First-principles data

formula, symmetry, theory, remark, magnetic moment per formula unit [μB]
SrNi2O6, P-31m, DFT-r2SCAN, another spin order may be lower, 2.00
Ir2RuTi2GeSi, Cc, DFT-r2SCAN, -, 0.00